Q: What does r2SCAN+rVV10 give for Pt₂Ge₃ in Pnma, No. 62?
A: The plasma frequency along the a axis is 1.97 eV, the Drude plasma frequency for E ∥ b is 5.02 eV, the c-axis plasma energy ħω_p is 4.04 eV and the max. eigenvalue of the ωp tensor is 5.02 eV.